Simulation summary

When CrHg2O5 [P-1, #2] is calculated with DFT-r2SCAN, the unit cell volume (Z = 2) is 245.0 Å³. We ran SevenNet-l3i5 (machine-learned potential) on AuBaSi [P-6m2, #187] and found that its unit cell volume is 83.38 Å³ and its number of formula units Z is 1. We ran SCAN on Cs9C2N2I7 [C2/m, #12] and found that its unit cell volume is 1665 Å³, its number of formula units Z is 2 and its volume per atom is 41.63 Å³. When HfY4Si3O14 [R-3m, #166] is calculated with SevenNet-0+D3(BJ) (machine-learned potential), the unit cell volume (hexagonal axes) is 719.4 Å³ and the number of atoms in the cell is 66. We ran r2SCAN+rVV10 on SnU2K2Te6 [C2/m, #12] and found that its unit cell volume (22 atoms) is 849.0 Å³. We ran DFT-r2SCAN on AlNiGd [P-62m, #189] and found that its unit cell volume (Z = 3) is 164.6 Å³. When CoMnLaGe2 [I-4m2, #119] is calculated with DFT-r2SCAN, the unit cell volume (10 atoms) is 184.3 Å³. We ran DFT-r2SCAN on Na2Se [P63/mmc, #194] and found that its unit cell volume is 134.8 Å³ and its number of atoms in the cell is 6. We ran DFT-r2SCAN on BaAlBO3F2 [P63/m, #176] and found that its unit cell volume (16 atoms) is 193.9 Å³. We ran DFT-PBEsol on TaSc [P4/mmm, #123] and found that its unit cell volume (2 atoms) is 38.91 Å³. When KOsBr6 [R-3m] is calculated with r2SCAN+rVV10, the unit cell volume (hexagonal axes, Z = 3) is 736.8 Å³. We ran DFT-r2SCAN on NiCo6Ag [P4/mmm] and found that its unit cell volume is 93.28 Å³ and its number of formula units Z is 1. We ran DFT-PBE on jadeite (AlNaSi2O6) and found that its unit cell volume (Z = 4) is 417.4 Å³. We ran r2SCAN+rVV10 on Cs2TeI2Cl4 [I4/mmm, #139] and found that its unit cell volume (Z = 2) is 643.7 Å³. We ran DFT-PBE on LaTmO3 [Pnma] and found that its unit cell volume (Z = 4) is 300.0 Å³ and its volume per atom is 15.00 Å³. We ran DFT-r2SCAN on Pd3CaP2 [C2/m, #12] and found that its unit cell volume (24 atoms) is 398.4 Å³. We ran DFT-PBEsol on Al2IrW3Ta2 [P4mm, #99] and found that its unit cell volume is 125.5 Å³ and its number of atoms in the cell is 8. When Ga3AlNAs3 [Pmm2] is calculated with DFT-PBEsol, the unit cell volume (Z = 1) is 151.9 Å³ and the volume per atom is 18.99 Å³. When AlBiAu2O4 [P-3m1, #164] is calculated with MACE-MPA-0 (machine-learned potential), the unit cell volume (Z = 1) is 117.0 Å³. We ran DFT-r2SCAN on Cd5Se3Te2 [Imm2, #44] (remark: doubtful: two programs disagree under PBEsol) and found that its unit cell volume is 625.5 Å³, its number of formula units Z is 2 and its volume per atom is 31.27 Å³. We ran PET-OMat-S (machine-learned potential) on AlZnSbS [R3m, #160] and found that its unit cell volume (hexagonal axes, 12 atoms) is 305.0 Å³. When CoRu4 [Immm, #71] is calculated with PET-OMat-S (machine-learned potential), the unit cell volume is 132.2 Å³ and the number of formula units Z is 2. When AgRbH2I4 [I222, #23] is calculated with PBEsol+D3, the unit cell volume is 496.8 Å³ and the number of atoms in the cell is 16. We ran PET-OMat-S (machine-learned potential) on GaFe3N [Cmcm, #63] and found that its unit cell volume (20 atoms) is 214.3 Å³ and its volume per atom is 10.72 Å³. We ran PET-OMAD-S (machine-learned potential) on Sc5SiS4 [I4/m, #87] and found that its unit cell volume (Z = 2) is 353.1 Å³ and its volume per atom is 17.65 Å³. When NiTmO3 [Pnma, #62] is calculated with r2SCAN+U, the unit cell volume (Z = 4) is 205.6 Å³. When Mn2WB4 [Immm, #71] is calculated with DFT-r2SCAN, the unit cell volume (Z = 2) is 119.4 Å³. When Y2CaO4 [Fd-3m, #227] is calculated with DFT-r2SCAN, the unit cell volume is 884.9 Å³ and the number of atoms in the cell is 56. When ZnSr2TeO6 [C2/m, #12] is calculated with DFT-r2SCAN, the unit cell volume (20 atoms) is 251.4 Å³. We ran PET-OMat-S (machine-learned potential) on Bi2Cd2AuAg [R3m, #160] and found that its unit cell volume (hexagonal axes, Z = 3) is 475.9 Å³ and its volume per atom is 26.44 Å³. We ran DFT (LDA) on α-Ti [P63/mmc] and found that its unit cell volume (2 atoms) is 32.09 Å³ and its volume per atom is 16.04 Å³. We ran DFT-PBEsol on TiBaCO [P3m1, #156] and found that its unit cell volume is 73.17 Å³ and its number of atoms in the cell is 4.